Calculated properties

Nd5Ir2O12 in C2/m; DFT (r2SCAN); volume of the conventional unit cell 557.8 Å³; number of atoms in the cell 38
InAl2NP2 in P3m1; rSCAN; volume of the unit cell 111.3 Å³; number of formula units Z 1; volume per atom 18.55 Å³
NbRhNi4 in F-43m; r2SCAN+rVV10; volume of the unit cell 284.6 Å³; number of formula units Z 4; volume per atom 11.86 Å³
V4WC4 in I4/m; PET-OMAD-S (machine-learned potential); cell volume 176.8 Å³; number of atoms in the cell 18
MgTaNbO6 in Cm; r2SCAN0; cell volume 404.3 Å³; number of formula units Z 4; volume per atom 11.23 Å³
Ta2VGe6 in C222; DFT (r2SCAN); volume of the unit cell 279.9 Å³; number of atoms in the cell 18
jalpaite Ag3CuS2; LAK; volume of the unit cell 985.4 Å³; number of atoms in the cell 48
cubic perovskite RbCaF3; rSCAN; conventional cell volume 87.46 Å³; number of formula units Z 1
SrCeN2 in R-3m; DFT (r2SCAN); volume of the unit cell (hexagonal axes, 12 atoms) 205.8 Å³; volume per atom 17.15 Å³
CuFeO2 in I-42d; r2SCAN+U; conventional cell volume (16 atoms) 187.5 Å³; volume per atom 11.72 Å³
Ti2Ta2NbRu5 in P4/mmm; MACE-MPA-0 (machine-learned potential); cell volume V 155.2 Å³; number of atoms in the cell 10
YHfF7 in P2_1; r2SCAN0; cell volume (18 atoms) 273.8 Å³